r2SCAN+rVV10 run on orthorhombic ordered BaTe0.2Se0.8 [Immm], at 300 K finished: lattice thermal conductivity = 4.9 W/(m K), isotopically pure lattice thermal conductivity = 4.9 W/(m K), lattice thermal conductivity in 100 nm grains = 3.2 W/(m K), lattice thermal diffusivity = 4.5 mm²/s, isochoric heat capacity = 1.08 MJ/(m³ K), heat capacity weighted anharmonic linewidth percent of frequency = 1.1
DFT-r2SCAN run on orthorhombic NaSi2N3 [Cmc2_1], at 600 K finished: lattice thermal conductivity = 17 W/(m K), isotopically pure lattice thermal conductivity = 17 W/(m K), lattice thermal conductivity in 100 nm grains = 10 W/(m K), lattice thermal diffusivity = 5.2 mm²/s, isochoric heat capacity = 3.35 MJ/(m³ K), heat capacity weighted anharmonic linewidth percent of frequency = 1.3
DFT-r2SCAN run on orthorhombic SrAcAl3O7 [Cmm2], at 600 K finished: lattice thermal conductivity (a) = 2.2 W/(m K), lattice thermal conductivity (b) = 2.6 W/(m K), lattice thermal conductivity (c) = 1.8 W/(m K)
r2SCAN+rVV10 run on GeTeSe [P21/m], at 600 K finished: lattice thermal conductivity = 0.77 W/(m K), isotopically pure lattice thermal conductivity = 0.77 W/(m K), lattice thermal conductivity in 100 nm grains = 0.68 W/(m K), lattice thermal diffusivity = 0.50 mm²/s, isochoric heat capacity = 1.53 MJ/(m³ K), heat capacity weighted anharmonic linewidth percent of frequency = 7.0
r2SCAN+rVV10 run on monoclinic AuAsO2 [C2], at 300 K finished: lattice thermal conductivity (a) = 3.8 W/(m K), lattice thermal conductivity (b) = 1.9 W/(m K), lattice thermal conductivity (c) = 1.4 W/(m K)
DFT-r2SCAN run on monoclinic CaTeO3 (calcium tellurite) [P2_1], at 300 K finished: lattice thermal conductivity = 1.0 W/(m K), isotopically pure lattice thermal conductivity = 1.0 W/(m K), lattice thermal conductivity in 100 nm grains = 0.88 W/(m K), lattice thermal diffusivity = 0.54 mm²/s, isochoric heat capacity = 1.92 MJ/(m³ K), heat capacity weighted anharmonic linewidth percent of frequency = 6.3
DFT-r2SCAN run on monoclinic Ag2TeO4 (silver tellurate) [C2/m], at 300 K finished: lattice thermal conductivity (a) = 3.2 W/(m K), lattice thermal conductivity (b) = 7.3 W/(m K), lattice thermal conductivity (c) = 2.4 W/(m K)
DFT-r2SCAN run on Al5O6(BO3) [Cmc21], at 300 K finished: lattice thermal conductivity (a) = 12 W/(m K), lattice thermal conductivity (b) = 7.0 W/(m K), lattice thermal conductivity (c) = 9.5 W/(m K) [experiment: thermal conductivity 4.96 W/(m K) (ceramic, 298 K, 99% dense)]
r2SCAN+rVV10 run on SrCaMgBi2 [Cmc21], at 300 K finished: lattice thermal conductivity (a) = 2.2 W/(m K), lattice thermal conductivity (b) = 1.4 W/(m K), lattice thermal conductivity (c) = 1.1 W/(m K)
DFT-r2SCAN run on orthorhombic MgAlON [Pca2_1], at 600 K finished: lattice thermal conductivity = 30 W/(m K), isotopically pure lattice thermal conductivity = 31 W/(m K), lattice thermal conductivity in 100 nm grains = 20 W/(m K), lattice thermal diffusivity = 9.1 mm²/s, isochoric heat capacity = 3.32 MJ/(m³ K), heat capacity weighted anharmonic linewidth percent of frequency = 0.88
r2SCAN+rVV10 run on MnGeSe3 [P21/m], at 300 K (remark: metallic, and in good metals electrons carry most of the heat; the lattice part leaves out scattering by electrons, so may be too high) finished: lattice thermal conductivity (a) = 2.8 W/(m K), lattice thermal conductivity (b) = 3.9 W/(m K), lattice thermal conductivity (c) = 0.70 W/(m K)
DFT-r2SCAN run on B1 aluminum nitride, at 600 K finished: lattice thermal conductivity = 31 W/(m K), isotopically pure lattice thermal conductivity = 31 W/(m K), lattice thermal conductivity in 100 nm grains = 21 W/(m K), lattice thermal diffusivity = 7.1 mm²/s, isochoric heat capacity = 4.43 MJ/(m³ K), heat capacity weighted anharmonic linewidth percent of frequency = 2.1
DFT-r2SCAN run on triclinic BiTiNbO6 [P1], at 300 K finished: lattice thermal conductivity (a) = 2.2 W/(m K), lattice thermal conductivity (b) = 2.0 W/(m K), lattice thermal conductivity (c) = 2.8 W/(m K)
r2SCAN+rVV10 run on tetragonal CuIn2PSe2 [I-4m2], at 300 K finished: lattice thermal conductivity = 9.5 W/(m K), isotopically pure lattice thermal conductivity = 9.6 W/(m K), lattice thermal conductivity in 100 nm grains = 3.6 W/(m K), lattice thermal diffusivity = 6.0 mm²/s, isochoric heat capacity = 1.58 MJ/(m³ K), heat capacity weighted anharmonic linewidth percent of frequency = 2.8
r2SCAN+rVV10 run on trigonal Sc2CF2 [P-3m1], at 600 K finished: lattice thermal conductivity = 5.0 W/(m K), isotopically pure lattice thermal conductivity = 5.0 W/(m K), lattice thermal conductivity in 100 nm grains = 4.5 W/(m K), lattice thermal diffusivity = 1.6 mm²/s, isochoric heat capacity = 3.21 MJ/(m³ K), heat capacity weighted anharmonic linewidth percent of frequency = 5.4
DFT-r2SCAN run on Tb2SnS5 [Pbam], at 300 K finished: lattice thermal conductivity = 3.7 W/(m K), isotopically pure lattice thermal conductivity = 3.7 W/(m K), lattice thermal conductivity in 100 nm grains = 2.5 W/(m K), lattice thermal diffusivity = 2.0 mm²/s, isochoric heat capacity = 1.82 MJ/(m³ K), heat capacity weighted anharmonic linewidth percent of frequency = 1.9
DFT-r2SCAN run on monoclinic Zn2Ge2AsP3 [C2], at 300 K finished: lattice thermal conductivity (a) = 28 W/(m K), lattice thermal conductivity (b) = 26 W/(m K), lattice thermal conductivity (c) = 30 W/(m K)
r2SCAN+rVV10 run on hexagonal barium iodide, at 300 K finished: lattice thermal conductivity = 0.40 W/(m K), isotopically pure lattice thermal conductivity = 0.40 W/(m K), lattice thermal conductivity in 100 nm grains = 0.37 W/(m K), lattice thermal diffusivity = 0.40 mm²/s, isochoric heat capacity = 0.99 MJ/(m³ K), heat capacity weighted anharmonic linewidth percent of frequency = 6.9
r2SCAN+U run on CoSb2O6 [P42/mnm], at 300 K finished: lattice thermal conductivity (a) = 26 W/(m K), lattice thermal conductivity (b) = 26 W/(m K), lattice thermal conductivity (c) = 31 W/(m K)
DFT-r2SCAN run on tetragonal CuAl5Se8 [P-42m], at 300 K finished: lattice thermal conductivity (a) = 7.0 W/(m K), lattice thermal conductivity (b) = 7.0 W/(m K), lattice thermal conductivity (c) = 4.1 W/(m K)
DFT-r2SCAN run on SrInAsO [P63mc], at 600 K finished: lattice thermal conductivity = 2.4 W/(m K), isotopically pure lattice thermal conductivity = 2.4 W/(m K), lattice thermal conductivity in 100 nm grains = 1.8 W/(m K), lattice thermal diffusivity = 1.4 mm²/s, isochoric heat capacity = 1.74 MJ/(m³ K), heat capacity weighted anharmonic linewidth percent of frequency = 3.8
DFT-r2SCAN run on monoclinic Pr3Si2S8I [C2/c], at 300 K finished: lattice thermal conductivity = 1.1 W/(m K), isotopically pure lattice thermal conductivity = 1.1 W/(m K), lattice thermal conductivity in 100 nm grains = 0.85 W/(m K), lattice thermal diffusivity = 0.71 mm²/s, isochoric heat capacity = 1.49 MJ/(m³ K), heat capacity weighted anharmonic linewidth percent of frequency = 2.4
DFT-r2SCAN run on tetragonal BaSi2P2 [P4_2mc], at 600 K finished: lattice thermal conductivity = 1.7 W/(m K), isotopically pure lattice thermal conductivity = 1.7 W/(m K), lattice thermal conductivity in 100 nm grains = 1.1 W/(m K), lattice thermal diffusivity = 0.98 mm²/s, isochoric heat capacity = 1.69 MJ/(m³ K), heat capacity weighted anharmonic linewidth percent of frequency = 2.7
DFT-r2SCAN run on orthorhombic lead bismuth niobate, at 300 K finished: lattice thermal conductivity (a) = 1.0 W/(m K), lattice thermal conductivity (b) = 1.4 W/(m K), lattice thermal conductivity (c) = 1.5 W/(m K)